First-principles data

compound, space group, case, theory, remark, result
alpha-quartz silica, -, Mg–Hf complex (Mg_Si–Hf_Si), r2SCAN, the host may rearrange around Hf_Si–Mg_Si(0); the host may rearrange around Mg_Si(0), pairing energy (energy cost of separating the pair) for Hf_Si⁰ + Mg_Si⁰ -> (Hf_Si–Mg_Si)⁰ 1.60 eV
bixbyite indium oxide, "Ia-3, no. 206", Zr–Zr complex (Zr_In–Zr_In), HSE06, -, pairing energy (energy cost of separating the pair) for Zr_In⁺¹ + Zr_In⁺¹ -> (Zr_In–Zr_In)⁺² -0.27 eV
2H-molybdenum disulfide, -, Re–O complex (Re_Mo–O_S), r2SCAN, the donor level of Re_Mo is probably too deep, pairing energy (energy cost of separating the pair) for O_S⁰ + Re_Mo⁺¹ -> (O_S–Re_Mo)⁺¹ -0.18 eV; pairing energy (energy cost of separating the pair) for O_S⁰ + Re_Mo⁰ -> (O_S–Re_Mo)⁰ -0.12 eV
w-aluminum nitride, -, Mg–B complex (Mg_Al–B_Al), PBE0, -, pairing energy (energy cost of separating the pair) for B_Al⁺¹ + Mg_Al⁰ -> (B_Al–Mg_Al)⁺¹ 0.50 eV; pairing energy (energy cost of separating the pair) for B_Al⁰ + Mg_Al⁰ -> (B_Al–Mg_Al)⁰ 0.82 eV; pairing energy (energy cost of separating the pair) for B_Al⁰ + Mg_Al⁻¹ -> (B_Al–Mg_Al)⁻¹ 0.12 eV
rhombohedral lanthanum aluminate, -, vacancy–Sr complex (V_La–Sr_La), r2SCAN, -, pairing energy (energy cost of separating the pair) for Sr_La⁻¹ + V_La⁻³ -> (Sr_La–V_La)⁻⁴ -0.37 eV
diamond cubic silicon, -, F–N complex (Fᵢ–N_Si), HSE06, -, pairing energy (energy cost of separating the pair) for N_Si⁻¹ + Fᵢ⁺¹ -> (N_Si–Fᵢ)⁰ 2.22 eV
hexagonal La2O3, P-3m1, F on O's site next to a vacancy of La, PBE0, F_O–v_La can rearrange into a lower defect; a level of F_O(0) may be missing, pairing energy (energy cost of separating the pair) for F_O⁰ + V_La⁻³ -> (F_O–V_La)⁻³ 0.43 eV
monoclinic hafnium oxide, -, Y–Si complex (Y_Hf–Si_Hf), HSE06, the host may rearrange around Y_Hf(+1), pairing energy (energy cost of separating the pair) for Si_Hf⁺¹ + Y_Hf⁺¹ -> (Si_Hf–Y_Hf)⁺² 0.56 eV
2H-tungsten disulfide, "P6₃/mmc, no. 194", Nb–Cl complex (Nb_W–Cl_S), HSE06, -, pairing energy (energy cost of separating the pair) for Cl_S⁺¹ + Nb_W⁻¹ -> (Cl_S–Nb_W)⁰ 0.81 eV
wurtzite gallium nitride, "P6₃mc, no. 186", Li–Ca complex (Liᵢ–Ca_Ga), r2SCAN, -, pairing energy (energy cost of separating the pair) for Ca_Ga⁰ + Liᵢ⁺¹ -> (Ca_Ga–Liᵢ)⁺¹ 0.26 eV; pairing energy (energy cost of separating the pair) for Ca_Ga⁻¹ + Liᵢ⁺¹ -> (Ca_Ga–Liᵢ)⁰ 0.50 eV
β-silicon nitride, -, Hf–Hf complex (Hf_Si–Hf_Si), r2SCAN, some electrons of Hf_Si–Hf_Si(-3) may be the host's own; some electrons of Hf_Si(-2) may be the host's own, pairing energy (energy cost of separating the pair) for Hf_Si⁻² + Hf_Si⁻¹ -> (Hf_Si–Hf_Si)⁻³ -0.07 eV
monoclinic ZrO2, P21/c, N on O's site next to interstitial H, HSE06, N_O–H_i(+6) may not be converged, pairing energy (energy cost of separating the pair) for N_O⁺⁵ + Hᵢ⁺¹ -> (N_O–Hᵢ)⁺⁶ -0.58 eV